First-principles data

r²SCAN run on PrVGe3 (space group P6_3/mmc) finished: antiferromagnetic ordering temperature in the absence of 4f moments = 695 K, molecular-field ordering temperature without the contribution of the 4f moments = 1090 K, spin wave (SW) bandwidth W_SW = 433 meV, speed of the fastest magnons = 130 km/s